Cu2Mn5O12 (P-1, no. 2)
functional: r2SCAN+U
conventional cell volume (Z = 1): 213.0 Å³

K4BeP2 (R-3m, no. 166)
functional: DFT-PBE
conventional cell volume (hexagonal axes, Z = 3): 687.2 Å³
volume per atom: 32.72 Å³

LiMgRhSn (F-43m, no. 216)
functional: DFT-PBEsol
conventional cell volume: 255.5 Å³
number of formula units Z: 4

TiC2O6 (C2, no. 5)
functional: SevenNet-l3i5 (machine-learned potential)
conventional cell volume (18 atoms): 183.8 Å³

VNb3N4 (R-3m, no. 166)
functional: PET-OMat-S (machine-learned potential)
conventional cell volume (hexagonal axes): 251.8 Å³
number of atoms in the cell: 24

pyrochlore Pt2In2O7
functional: DFT-HSE06
conventional cell volume (Z = 8): 985.6 Å³
volume per atom: 11.20 Å³

ZnBeTe2 (R3m, no. 160)
functional: r2SCAN+rVV10
conventional cell volume (hexagonal axes, 12 atoms): 303.2 Å³

CSe2 (P42/mnm, no. 136)
functional: HSE06+D3
conventional cell volume (Z = 2): 214.1 Å³

Ti2Mn3Sb (P-3m1, no. 164)
functional: DFT-r2SCAN
conventional cell volume (6 atoms): 92.70 Å³
volume per atom: 15.45 Å³

HfZr2N (C2, no. 5)
functional: DFT-HSE06
conventional cell volume (16 atoms): 286.6 Å³
volume per atom: 17.91 Å³

La3PtGa3 (Imm2, no. 44)
functional: DFT-r2SCAN
conventional cell volume: 365.0 Å³
number of atoms in the cell: 14

Rb2NiAs2O7 (P21212, no. 18)
functional: PBE+U
conventional cell volume (24 atoms): 437.3 Å³

C30H20 (P-1, no. 2)
functional: HSE06+D3
conventional cell volume (100 atoms): 987.0 Å³

Mg2MnGaN4 (Pmn21, no. 31)
functional: PET-OMat-S (machine-learned potential)
conventional cell volume: 192.2 Å³
number of atoms in the cell: 16

Y2Sc2InN5 (Immm, no. 71)
functional: DFT-HSE06
conventional cell volume: 257.9 Å³
number of formula units Z: 2
volume per atom: 12.89 Å³

Al4PAs3 (Pm)
functional: DFT-PBEsol
conventional cell volume: 177.7 Å³
number of atoms in the cell: 8

CsTlTcFCl5 (Imm2)
functional: r2SCAN+SOC
conventional cell volume (18 atoms): 492.2 Å³

WCu5 (P-62m, no. 189)
functional: PET-OMat-S (machine-learned potential)
conventional cell volume (6 atoms): 75.68 Å³
volume per atom: 12.61 Å³

BiCl3 (P63/m, no. 176)
functional: DFT-r2SCAN
conventional cell volume (8 atoms): 211.1 Å³

3C-AlN
functional: DFT-PBEsol
conventional cell volume (Z = 4): 83.82 Å³

LaSmN2 (P4/mmm, no. 123)
functional: DFT-r2SCAN
conventional cell volume (Z = 1): 69.68 Å³
volume per atom: 17.42 Å³

GaBF4 (P213, no. 198)
functional: DFT-r2SCAN
conventional cell volume (Z = 4): 350.2 Å³

GdAuTe2 (P3m1, no. 156)
functional: r2SCAN+rVV10
conventional cell volume (Z = 1): 122.6 Å³

Sc3Zr4N8 (C2/m)
functional: r2SCANh
conventional cell volume (30 atoms): 370.8 Å³

MoSi2C3 (I-4m2, no. 119)
functional: DFT-PBEsol
conventional cell volume: 134.0 Å³
number of atoms in the cell: 12

Tl2ScF5 (C2/c)
functional: DFT-r2SCAN
conventional cell volume: 571.2 Å³
number of formula units Z: 4
volume per atom: 17.85 Å³

NaCa2Co3O9 (P-3c1)
functional: DFT-r2SCAN
conventional cell volume (Z = 2): 302.4 Å³
volume per atom: 10.08 Å³

CdSnAs2 (R-3m, no. 166)
functional: DFT-PBEsol
conventional cell volume (hexagonal axes): 267.9 Å³
number of formula units Z: 3

SnSi2O6 (C222)
functional: DFT-PBE
conventional cell volume: 296.2 Å³
number of atoms in the cell: 18

Au2CuSn4 (C2/m, no. 12)
functional: DFT-r2SCAN
conventional cell volume: 317.6 Å³
number of atoms in the cell: 14

Au3Zn (I4/mmm, no. 139)
functional: PET-OMAD-S (machine-learned potential)
conventional cell volume (Z = 2): 129.4 Å³

YMnAsO (P4/nmm, no. 129)
functional: r2SCAN+rVV10
conventional cell volume (8 atoms): 135.5 Å³
volume per atom: 16.94 Å³